[r2SCAN+rVV10] TaAs(001)/VNi₃(001) junction: Φ(TaAs) − Φ(VNi₃) = -0.23 eV